Computed values

AgCu<sub>2</sub>VSe<sub>4</sub> in #111, temperature: 600, bands: hse06, carriers: holes, doping: 19 / AMSET without the carriers' screening of phonons (r²SCAN's bands fitted to HSE06's, with spin-orbit coupling) / Seebeck coefficient with 10¹⁹ holes per cm³ at 600 K by AMSET: 462 μV/K / peak power factor with holes at 600 K by AMSET: 28.6 μW/(cm K²) / peak power factor with holes at 600 K by AMSET along the best axis: 35.4 μW/(cm K²) / ratio of the best axis's peak power factor with holes at 600 K by AMSET to the worst axis's at that doping: 1.4 / peak figure of merit with holes at 600 K for an assumed lattice: 0.98